Calculations on C2/c Nb$_{2}$O$_{5}$(100) deposited on Pbca HfO$_{2}$(011) with r²SCAN+rVV10 yield a work of separation of 1.89 J/m², a shortest distance across of 2.00 Å and an interface dipole of 0.64 eV.